tetragonal ordered AlAs0.5P0.5 (P4/mmm, #123) ((1,1) superlattice) was studied in DFT (LDA), where its electronic DOS in a window of about ±0.4 eV centered on the Fermi energy equals 0.326 states/eV per atom.

Within DFT-PBE, CoRuAl2 (P4/mmm) (remark: doubtful) is found to have an electronic DOS in a window of about ±0.4 eV centered on the Fermi energy of 0.550 states/eV per atom.

Neutral Vac(Mo) in trigonal TaMoSSe3 (P3m1, #156) (24-site supercell) was studied in PBE+D3(BJ), where its electronic DOS in a window of about ±0.4 eV centered on the Fermi energy equals 0.683 states/eV per atom.

Within DFT-PBEsol, pyrite-type PtBi2 (Pa-3) (remark: doubtful) is found to have an electronic DOS in a window of about ±0.4 eV centered on the Fermi energy of 0.365 states/eV per atom.